| Compound | Space group | Functional | Average distance between Sn and its 6 nearest neighbours [angstrom] |
|---|---|---|---|
| Mg₂Sn₃O₈ | C2/m, No. 12 | r2SCAN | 2.076 |
| Sn3PbS3Se | Pmmm | r2SCAN | 2.941 |